Computed values

| compound | symmetry | functional | result |
|---|---|---|---|
| SrAlGaS4 (strontium aluminum gallium sulfide) | I222 | LDA | unit cell volume (Z = 2) 308.1 Å³ |
| CaPbTi2O6 (calcium lead titanium oxide) | Pmm2 | PBEsol | unit cell volume 125.6 Å³; number of atoms in the cell 10 |
| Ba2LaCu2TlO7 | Pmm2 | r2SCAN | unit cell volume 194.2 Å³; number of atoms in the cell 13 |
| Sc4Ir2Zn3Sn4 | P-43m | r²SCAN+rVV10 | unit cell volume (Z = 1) 259.1 Å³ |
| ZnW2Cu12 intermetallic | C2/m | PET-OMat-S (machine-learned potential) | unit cell volume (30 atoms) 383.8 Å³ |
| Rb2PdC2 (rubidium palladium carbide) | P-3m1 | PET-OMat-S+D3(BJ) (machine-learned potential) | unit cell volume 131.2 Å³; number of formula units Z 1 |
| MgCoSi (magnesium cobalt silicide) | P4/nmm | r2SCAN | unit cell volume (Z = 2) 86.70 Å³ |
| Sc3SbN2 | P63/mmc | r2SCAN | unit cell volume (12 atoms) 179.2 Å³; volume per atom 14.93 Å³ |
| Ag2Au intermetallic | R-3m | PBEsol | unit cell volume (hexagonal axes, Z = 3) 150.7 Å³ |
| aluminium antimonate (AlSbO4) | C2/m | r2SCAN | unit cell volume 282.0 Å³; number of atoms in the cell 24 |
| GaAlPAs | Pmm2 | WC | unit cell volume 86.04 Å³; number of atoms in the cell 4 |
| C15 TiCo2 | Fd-3m | EAM (force field) | unit cell volume 314.6 Å³; number of atoms in the cell 24 |
| AuGa intermetallic | Pnma | PBEsol | unit cell volume (8 atoms) 139.0 Å³ |
| LiI·H2O | Pmma | rev-vdW-DF2 | unit cell volume 153.2 Å³; number of formula units Z 2; volume per atom 15.32 Å³ |
| Mg4Zn3O7 | I4/mmm | PBEsol | unit cell volume (28 atoms) 266.7 Å³ |
| Cu2ZnMnIn2O6 | Pm | r²SCAN+U | unit cell volume 151.3 Å³; number of formula units Z 1; volume per atom 12.61 Å³ |
| HgPdP2O7 | C2/c | r2SCAN | unit cell volume (Z = 4) 611.2 Å³; volume per atom 13.89 Å³ |
| PdNiGeSi | Pmn21 | PET-OMAD-S (machine-learned potential) | unit cell volume (Z = 2) 111.2 Å³ |
| MgZrNi10 intermetallic | Pmmm | r2SCAN | unit cell volume (12 atoms) 149.5 Å³ |
| TiTaSi2 (titanium tantalum silicide) | P-6m2 | PET-OMAD-S (machine-learned potential) | unit cell volume 60.47 Å³; number of atoms in the cell 4; volume per atom 15.12 Å³ |
| AuSbPBr | P3m1 | PBE+D3(BJ) | unit cell volume (8 atoms) 202.7 Å³; volume per atom 25.33 Å³ |
| LaPdSb2 (lanthanum palladium antimonide) | P4/nmm | r²SCAN+rVV10 | unit cell volume 204.8 Å³; number of atoms in the cell 8; volume per atom 25.60 Å³ |
| GeSi4C | P3m1 | MACE-MPA-0 (machine-learned potential) | unit cell volume (6 atoms) 104.7 Å³; volume per atom 17.45 Å³ |
| TiPt7 | I4/mmm | MACE-MPA-0 (machine-learned potential) | unit cell volume 247.2 Å³; number of atoms in the cell 16 |
| AuNiSnBi intermetallic | P3m1 | PBEsol | unit cell volume (4 atoms) 82.46 Å³; volume per atom 20.61 Å³ |
| PbCuOF | P4/nmm | SevenNet-0 (machine-learned potential) | unit cell volume (Z = 2) 115.5 Å³; volume per atom 14.43 Å³ |
| vanadium(IV) selenide (VSe2) | R3m | HSE06+D3(BJ) | unit cell volume (hexagonal axes) 168.3 Å³; number of atoms in the cell 9 |
| VZn3Cu2 | P4/mmm | MS-PBEl | unit cell volume (Z = 1) 76.87 Å³ |
| BaMnP (barium manganese phosphide) | P4/nmm | LDA | unit cell volume 141.1 Å³; number of atoms in the cell 6; volume per atom 23.51 Å³ |
| NaSb (sodium antimonide) | P2_1/c | r2SCAN | unit cell volume 477.3 Å³; number of formula units Z 8 |
| Ni8Zn8B (nickel zinc boride) | I4/mmm | r2SCAN | unit cell volume (Z = 2) 391.0 Å³ |
| NbHf3O8 (niobium hafnium oxide) | P2/m | PET-OMat-S (machine-learned potential) | unit cell volume 151.5 Å³; number of atoms in the cell 12; volume per atom 12.62 Å³ |